zinc-blende MnS by HSE06 -> unit-cell volume 177.1 Å³, number of formula units Z 4, volume per atom 22.14 Å³
Hf4CrC2N3 (I4mm) by OFR2 (remark: not the ground state; doubtful: the cell isn't fully relaxed) -> unit-cell volume 223.4 Å³, number of formula units Z 2, volume per atom 11.17 Å³
ordered Mg0.5Hg0.5S (P3m1) by SCAN+rVV10 -> unit-cell volume 95.50 Å³, number of atoms in the cell 4
HfTi3Ge2 (P-3m1) by MS-B86bl -> unit-cell volume 198.7 Å³, number of formula units Z 2
BaSnRu2O6 (Imm2) by PBE -> unit-cell volume 257.0 Å³, number of formula units Z 2
NbCrAlC (P63mc) by PET-OMat-S (machine-learned potential) -> unit-cell volume 104.8 Å³, number of atoms in the cell 8, volume per atom 13.10 Å³
BeO (P63/m) by Tersoff (force field) -> unit-cell volume 112.4 Å³, number of atoms in the cell 12
CaBO2(OH) (P21) by r2SCAN -> unit-cell volume 128.5 Å³, number of atoms in the cell 12
Mn4RhCo3 (I4/mmm) by r2SCAN+rVV10 -> unit-cell volume (16 atoms) 191.8 Å³, volume per atom 11.99 Å³
ZrPt5Co2 (I4/mmm) by r2SCAN -> unit-cell volume 238.1 Å³, number of atoms in the cell 16, volume per atom 14.88 Å³
LiNbO3-type LiUO3 by r2SCAN -> unit-cell volume (hexagonal axes, 30 atoms) 382.8 Å³
ordered In0.5Al0.5P (I-42d) by PET-OMat-S (machine-learned potential) -> unit-cell volume (16 atoms) 374.2 Å³, volume per atom 23.39 Å³
Cd2Be2S3Te (P3m1) by MACE-MPA-0 (machine-learned potential) -> unit-cell volume 172.5 Å³, number of formula units Z 1
NbZr3N4 (Cmmm) by PET-OMat-S (machine-learned potential) -> unit-cell volume (Z = 2) 189.4 Å³
La2NiFeSi4 (Amm2) by PBEsol -> unit-cell volume 281.1 Å³, number of formula units Z 2
HfV5C3N3 (P3m1) by r2SCAN+SOC -> unit-cell volume (Z = 1) 111.3 Å³, volume per atom 9.277 Å³
Co5Pd4 (I4/mmm) by PBEsol -> unit-cell volume 223.5 Å³, number of atoms in the cell 18, volume per atom 12.42 Å³
CoPdP (P-62m) by PBE -> unit-cell volume (9 atoms) 111.1 Å³
ordered VTe0.5Se1.5 (P-3m1) by r2SCAN+D3(BJ) -> unit-cell volume (12 atoms) 261.4 Å³
ε-CoSi by PET-OMat-S (machine-learned potential) -> unit-cell volume 86.88 Å³, number of formula units Z 4, volume per atom 10.86 Å³
TiRu2PtAl2 (Cmmm) by optB88-vdW -> unit-cell volume 172.2 Å³, number of formula units Z 2
Hf3SiNb2N6 (P-3m1) by TPSS -> unit-cell volume 130.6 Å³, number of formula units Z 1
Ti5Co8Rh2In5 (I4/m) by r2SCAN -> unit-cell volume (40 atoms) 575.6 Å³
BC2N (Pmm2) by PET-OMat-S (machine-learned potential) -> unit-cell volume (Z = 1) 23.70 Å³, volume per atom 5.924 Å³